Simulation summary

With r²SCAN, we obtain for Ag2ZnSn in P4/mmm an energy above hull of 124 meV/atom, a cohesive energy of 2.52 eV/atom, a states at Fermi level of 0.29 per eV per atom, an unenhanced Sommerfeld coefficient of 2.76 mJ/(mol K²), a density of 8.99 g/cm³ and a formation energy with spin-orbit coupling of 0.097 eV/atom.